First-principles data

## brannerite-type ZnV2O6
r2SCAN+rVV10 results
unit-cell volume (18 atoms): 193.9 Å³

## SrLa2MnAl2O9 (I4/mmm)
HSE06 hybrid DFT results
unit-cell volume (Z = 4): 649.8 Å³
volume per atom: 10.83 Å³

## ZnMnGa4S8 (P-4)
r2SCAN meta-GGA results
unit-cell volume: 299.6 Å³
number of formula units Z: 1

## V4AlB5 (Amm2)
r2SCAN meta-GGA results
unit-cell volume (20 atoms): 190.0 Å³
volume per atom: 9.498 Å³

## Cs2PtSb2 (Cmcm)
r2SCAN meta-GGA results
unit-cell volume: 805.1 Å³
number of atoms in the cell: 20

## Ni2B (Fm-3m)
r2SCAN+rVV10 results
unit-cell volume (Z = 4): 110.9 Å³

## Cs3KRb2S6 (Imm2)
DFT (PBEsol) results
unit-cell volume: 915.8 Å³
number of atoms in the cell: 24
volume per atom: 38.16 Å³

## Tl2NbCl6 (I4/mmm)
r2SCAN+rVV10 results
unit-cell volume: 475.2 Å³
number of formula units Z: 2

## Cu2Ni(CN)3 (Cmc21)
r2SCAN meta-GGA results
unit-cell volume: 416.9 Å³
number of formula units Z: 4

## Ba2SrRu3O9 (R-3m)
DFT (PBEsol) results
unit-cell volume (hexagonal axes): 591.1 Å³
number of formula units Z: 3

## OsHBrCl5 (Cm)
HSE06+D3 results
unit-cell volume: 425.5 Å³
number of atoms in the cell: 16
volume per atom: 26.59 Å³

## Sn3S2Se4 (R3)
PBE+D3(BJ) results
unit-cell volume (hexagonal axes): 663.4 Å³
number of formula units Z: 3